Q: What does BEEF-vdW give for ZnHg2Se2Te [P1] (remark: doubtful: it includes the strain energy of another functional's geometry)?
A: The mixing enthalpy with respect to P31m Hg3Se2Te and P31m Zn3Se2Te is 5.925 meV/atom.